Simulation summary

1. FeSnOS (space group P4/nmm), 119Sn Mössbauer spectrum: r²SCAN isomer shift against CaSnO3 or SnO2 (Sn) 3.53 mm/s, quadrupole splitting (Sn) 1.02 mm/s, field gradient Vzz (Sn) -12.3 ×10²¹ V/m², field gradient's asymmetry (Sn) 0.01
2. SnAg2Y (space group Pmmn, #59), Sn-119 Moessbauer spectrometry: r²SCAN isomer shift against CaSnO3 or SnO2 (Sn) 1.77 mm/s, quadrupole splitting (Sn) 0.94 mm/s, field gradient Vzz (Sn) -10.9 ×10²¹ V/m², field gradient's asymmetry (Sn) 0.48
3. LuCuSn (space group P63/mmc), 119Sn Mössbauer spectrum: r²SCAN isomer shift against CaSnO3 or SnO2 (Sn) 1.61 mm/s, quadrupole splitting (Sn) -0.42 mm/s, field gradient Vzz (Sn) 5.03 ×10²¹ V/m², field gradient's asymmetry (Sn) 0.00
4. SnMg3Te4 (space group I-42m, #121), Sn-119 Moessbauer spectrometry: r²SCAN+rVV10 isomer shift against CaSnO3 or SnO2 (Sn) 3.88 mm/s, quadrupole splitting (Sn) 0.01 mm/s, field gradient Vzz (Sn) -0.179 ×10²¹ V/m², field gradient's asymmetry (Sn) 0.00
5. SnAl3Ca2 (space group R-3m, #166), Sn-119 Moessbauer spectrometry: r²SCAN isomer shift against CaSnO3 or SnO2 (Sn) 1.89 mm/s, quadrupole splitting (Sn) -1.08 mm/s, field gradient Vzz (Sn) 13.0 ×10²¹ V/m², field gradient's asymmetry (Sn) 0.00
6. SnAuAg2 (space group I-4m2, #119), Sn-119 Moessbauer spectrometry: r²SCAN isomer shift against CaSnO3 or SnO2 (Sn) 2.26 mm/s, quadrupole splitting (Sn) -0.32 mm/s, field gradient Vzz (Sn) 3.91 ×10²¹ V/m², field gradient's asymmetry (Sn) 0.00
7. Ca2Pt2Ga3Sn (space group Cm), 119Sn Mössbauer spectrum: r²SCAN isomer shift against CaSnO3 or SnO2 (Sn) 1.83 mm/s, quadrupole splitting (Sn) -0.79 mm/s, field gradient Vzz (Sn) 9.57 ×10²¹ V/m², field gradient's asymmetry (Sn) 0.02
8. Mg5Pd4Sn (space group P4/mmm), 119Sn Mössbauer spectrum: r²SCAN isomer shift against CaSnO3 or SnO2 (Sn) 2.40 mm/s, quadrupole splitting (Sn) 0.55 mm/s, field gradient Vzz (Sn) -6.60 ×10²¹ V/m², field gradient's asymmetry (Sn) 0.00
9. Pd8Ga2Sn (space group Immm), 119Sn Mössbauer spectrum: r²SCAN isomer shift against CaSnO3 or SnO2 (Sn) 1.49 mm/s, quadrupole splitting (Sn) 0.33 mm/s, field gradient Vzz (Sn) -3.94 ×10²¹ V/m², field gradient's asymmetry (Sn) 0.04